First-principles data

ScRhF6 [R-3], point defect Rh_i / DFT-HSE06 / (-/0) charge transition level above the VBM: 4.27 eV / (-/0) charge transition level below the CBM: 0.05 eV
M'-LuTaO4, point defect Zr_Lu / r²SCAN with HSE06 band edges / (0/+) charge transition level above the VBM: 4.81 eV / (0/+) charge transition level below the CBM: 0.95 eV